Computed values

| formula | symmetry | functional | lowest optical-branch frequency at the BZ center (negative for an imaginary mode) [cm^-1] |
|---|---|---|---|
| ordered Ta1.5Nb0.5W | P4/mmm | HSE06 | 53.71 |